When Hf4CN3 (Pmmm) is calculated with PBEsol, the ρ(300 K) is 12 μΩ·cm.
When Cs2Pt3Se4 (Fmmm) is calculated with r²SCAN+rVV10, the mean Cs on-site force constant is 26 N/m, the mean Pt on-site force constant is 191 N/m and the mean Se on-site force constant is 145 N/m.
When HfWSi (Pnma) is calculated with HISS, the N(E) within ~0.4 eV of EF is 0.292 states/eV per atom.
We ran r²SCAN on Ti3FePd2Al3 (P-62m) and found that its Ti 3d projected DOS at the Fermi level (states/eV per Ti atom) is 0.77, its Fe 3d projected DOS at the Fermi level (states/eV per Fe atom) is 0.35, its Pd 4d projected DOS at the Fermi level (states/eV per Pd atom) is 0.20 and its Al 3p projected DOS at the Fermi level (states/eV per Al atom) is 0.21.
We ran r²SCAN on Ca2Rh3In (R-3m) and found that its unscreened Drude plasma energy is 3.90 eV, its minimum Drude plasma frequency over polarization directions is 3.62 eV, its lowest plasmon energy ħω_pl is 8.47 eV, its plasmonic quality factor −ε1/ε2 at 633 nm is 0.45, its opaque-surface solar absorptance α_sol is 35 % and its T_vis of a 10 nm film is 27 %.
We ran r²SCAN+rVV10 on Tl(0001) on Ni2B(112) (CuAl2 structure) and found that its work of separation (WoS) is 1.94 J/m2, its effective work of adhesion min(W_sep, 2γ_metal) is 0.94 J/m2, its wetting angle is 0 degrees and its interfacial distance is 1.82 Å.
When RbHgBiF6 (P312) is calculated with r²SCAN, the ΔHf is -2.3 eV per atom.
When a (110)-oriented surface of Tl2SiF6 (Fm-3m) is calculated with r²SCAN+rVV10, the E_surf is 0.2 J/m2.